Simulation summary

Within r2SCAN, GeHfN2O in Cc (biaxially strained by -1.5% in the (001) plane, cell otherwise fixed) is found to have a calculated band gap of 4.0 eV. Within HSE06, C12H8F3N3O in P-1 is found to have a calculated band gap of 3.7 eV. Within HSEsol, Li4Hf2Se5S in Pm is found to have a calculated band gap of 1.6 eV. Hg2MgN4W in I-42m was studied in HSE06, where its calculated band gap equals 1.1 eV. Within HSE06, cubic rubidium hexaiodostannate is found to have a calculated band gap of 0.7 eV. Within r2SCAN+D3(BJ), As2BGa2P in Imm2 (+1% biaxial strain parallel to (001)) is found to have a calculated band gap of 0.6 eV. Within HSE06, AlAsGa4P4 in Imm2 is found to have a calculated band gap of 2.2 eV. Within HSE06, Li3AtCl2 in Imm2 is found to have a calculated band gap of 4.2 eV. C13H9N5O5Zn in C2/c was studied in r2SCAN+rVV10, where its calculated band gap equals 3.4 eV. AgBa3O8Si2 in C2/m was studied in HSE06, where its calculated band gap equals 1.5 eV. Within r2SCAN+U, CaCoO5Te in C2/c is found to have a calculated band gap of 1.9 eV. S4Te3Zn7 in R3m was studied in PBEsol, where its calculated band gap equals 0.1 eV. Within r2SCAN, Ca2Cu3Ga6 in P-62m is found to have a calculated band gap of 0.0 eV. Within HSE06, Ruddlesden–Popper Ba3O7Sn2 is found to have a calculated band gap of 3.5 eV. Within HSE06, Rb3Ac2US6 in C2/m is found to have a calculated band gap of 1.3 eV. Within HSE06, F6Fr2Ge in P-3m1 is found to have a calculated band gap of 8.2 eV. Cl4Cs2InTl in P2/m (keeping the Cs2TlInBr4 lattice) was studied in DD-r2SCANH, where its calculated band gap equals 5.6 eV. K2Np2Se6U in C2/m was studied in HSE06, where its calculated band gap equals 1.8 eV. Within HSE06, La4GeP2Se in P-1 is found to have a calculated band gap of 0.0 eV. In2SSeTe in Cc was studied in MS2, where its calculated band gap equals 1.4 eV. Cu10Ga34Ta7 in Cmmm was studied in r2SCAN, where its calculated band gap equals 0.0 eV. Within HSE06, F4KSm in Pnma (remark: 4f levels left out) is found to have a calculated band gap of 9.5 eV. Within HSE06, Sr11Ir4O24 in I41/a is found to have a calculated band gap of 0.6 eV. Within HSE06, Mn4O7F in Pc is found to have a calculated band gap of 0.3 eV. ZnNi2ZrO5 in P21/c was studied in r2SCAN+U, where its calculated band gap equals 3.1 eV. Cd2HgMgTe4 in Cm was studied in r2SCANh, where its calculated band gap equals 1.4 eV. SeTeZr in P3m1 was studied in HSE06, where its calculated band gap equals 0.3 eV. ScIr2Ga7 in I4/mmm was studied in r2SCAN, where its calculated band gap equals 0.0 eV. NiFe2Ti3(PO4)6 in P1 was studied in r2SCAN+U, where its calculated band gap equals 1.8 eV. Measurements on unstrained La2O3 (P-3m1) find a band gap of 5.4 eV. hexagonal La2O3 in P-3m1 (+5.4% shear strain between [1-100] and [0001]) was studied in HSE06, where its calculated band gap equals 5.2 eV. Br8Cs2Sr3 in C2/m was studied in GW (G0W0@r2SCAN), where its calculated band gap equals 7.5 eV. Within HSE06, La2YScO6 in P-6m2 is found to have a calculated band gap of 3.0 eV.